Q: What does r2SCAN give for ordered La2In0.5Ga0.5 (No. 12)?
A: The C44 is 25.6 GPa, the C55 is 22.6 GPa, the C66 is 26.0 GPa, the C15 is -12.4 GPa, the C25 is -3.9 GPa and the C35 is 1.3 GPa.

Q: What does r2SCAN give for AgBrF8Rb2 (No. 71)?
A: The formation energy is -1.83 eV atom⁻¹.

Q: What does r2SCAN give for RhZnZr4 (No. 123)?
A: The average imaginary part of the interband relative permittivity (800–2500 nm) is 38.

Q: What does HSE06 give for K2O3Ti (No. 63)?
A: The calculated direct band gap is 5.19 eV and the calculated SOC-corrected band gap is 5.19 eV.

Task: estimate the RPA@r²SCAN result for Al2TaW (No. 65).
Answer: formation energy -0.06 eV atom⁻¹

Task: estimate the r2SCAN result for AlPtSc2 (No. 123).
Answer: atomic volume 18.4 Å³/atom

Q: What does r²SCAN+rVV10 give for the Cd_i defect in BeHg3Se4 (No. 121) (remark: with one Hg atom pushed out of its site)?
A: The excess volume of the cell with one added Cd atom over the pristine cell is 26.5 Å^3.

Task: estimate the WC result for F6MoSr (No. 225).
Answer: near-Fermi-level density of states (DOS, window half-width ≈ 0.2 eV) 0.983 states/eV per atom, spin polarization ratio near the Fermi energy 100 %, G_VRH 17.85 GPa, aggregate Young's modulus Y (VRH) 48.36 GPa, C11 147.1 GPa and C12 9.50 GPa